Computed values

hybrid DFT (HSE06) gives CrLiNa₂H₆ in Fm3̄m a calculated direct band gap of 5.08 eV.

hybrid DFT (HSE06) predicts that TiCa₄N₄ in P1̄ has a calculated direct band gap of 2.63 eV and a calculated band gap with SOC of 2.48 eV.

hybrid DFT (HSE06) gives RbHS3 in P21 a calculated direct band gap of 2.98 eV.

HSE06+D3 predicts that Mo₄W₅S₃₀ in P3 has a calculated direct band gap of 2.28 eV, a calculated band gap with SOC of 2.17 eV, a D_calc of 4.53 g/cm3 and a formation energy ΔEcp relative to the most competing phases of 51 meV atom⁻¹.

hybrid DFT (HSE06) gives ZnMg₂P₂ in P3m1 a calculated direct band gap of 2.21 eV and a calculated band gap with SOC of 1.64 eV.

hybrid DFT (HSE06) predicts that C₁₂H₂₄MnN₁₀O₁₀ in P1̄ has a calculated direct band gap of 3.86 eV.

hybrid DFT (HSE06) predicts that PtCuSr₃O₆ in C2/c has a calculated direct band gap of 3.32 eV and a calculated band gap with SOC of 3.23 eV.

hybrid DFT (HSE06) predicts that LiSc2Br6 in C2/c has a calculated direct band gap of 1.46 eV.

hybrid DFT (HSE06) gives TiP2Se6 in R3 a calculated direct band gap of 2.00 eV and a calculated band gap with SOC of 1.91 eV.

hybrid DFT (HSE06) predicts that Ba₃As₂O₆ in P1̄ has a calculated direct band gap of 4.63 eV and a calculated band gap with SOC of 4.58 eV.

hybrid DFT (HSE06) gives Te17Se12 in P1 a calculated direct band gap of 1.03 eV.

hybrid DFT (HSE06) gives Mn₂BiTlCl₈ in P1̄ a calculated direct band gap of 4.04 eV and a calculated band gap with SOC of 3.09 eV.

hybrid DFT (HSE06) predicts that AcNa₅O₄ in C2/m has a calculated direct band gap of 3.53 eV, a calculated band gap with SOC of 3.46 eV and a calculated direct gap Eg,dir with spin-orbit coupling included of 3.48 eV.

hybrid DFT (HSE06) predicts that BaCdSe₂O₈ in R3̄ has a calculated direct band gap of 5.29 eV and a calculated band gap with SOC of 5.14 eV.

hybrid DFT (HSE06) predicts that InCu₂BS₄ in I4̄ has a calculated direct band gap of 2.44 eV and a calculated band gap with SOC of 2.42 eV.

GW (G₀W₀@r²SCAN) gives MnCoO₃ in R3̄ a calculated direct band gap of 1.20 eV, a calculated band gap with SOC of 1.18 eV, an energy separation between the spin-up and spin-down valence band maxima of 1.12 eV, an abs(E_CBM↑ − E_CBM↓) of 0.34 eV, a VBM quasiparticle weight Z of 0.60 and a quasiparticle residue at the bottom of the conduction band of 0.63.

hybrid DFT (HSE06) predicts that VPbKCl₆ in P312 has a calculated direct band gap of 2.46 eV and a calculated band gap with SOC of 2.41 eV.

hybrid DFT (HSE06) predicts that AlLaSe₂ in Pm has a calculated direct band gap of 1.32 eV and a calculated band gap with SOC of 0.61 eV.

hybrid DFT (HSE06) predicts that Na₂KPO₄ in Pmn2₁ has a calculated direct band gap of 6.07 eV.

hybrid DFT (HSE06) predicts that NaBa3Nd3Si6O20 in Ama2 (remark: 4f levels left out) has a calculated direct band gap of 6.40 eV.

hybrid DFT (HSE06) gives Al2GeO4 in Ama2 a calculated direct band gap of 5.43 eV and a calculated band gap with SOC of 5.32 eV.

DFT (r2SCAN) gives HfAl₂BeN₄ in Pc a calculated direct band gap of 4.15 eV.

an optimally tuned hybrid gives CsTmZnTe3 in Cmcm (on the r2SCAN+rVV10 structure) (remark: 4f levels left out) a calculated direct band gap of 2.69 eV.

hybrid DFT (HSE06) predicts that T-CuLa₂O₄ in I4/mmm has a calculated direct band gap of 3.18 eV.